DFT results

ensemble Monte Carlo (on r2SCAN's valleys corrected by HSE06) gives CuZn2AlS4 (I-42m) a mean electron velocity over the first 50 nm of travel (E = 100 kV/cm) of 1.98 10⁷ cm/s and an electron drift velocity at 100 kV/cm of 1.61 10⁷ cm/s.